GGA-PBE predicts that LuIr8 (I4/mmm) has a magnetic moment per formula unit of 0.00 μB. GGA-PBE gives NiS3 (P1) a magnetic moment per formula unit of 0.00 μB. PBE0 predicts that AgAuF$_{4}$ (I4/mcm) has a magnetic moment per formula unit of 0.00 μB. r²SCAN predicts that LaPt$_{5}$Sn$_{3}$ (Cmcm) has a magnetic moment per formula unit of 0.00 μB.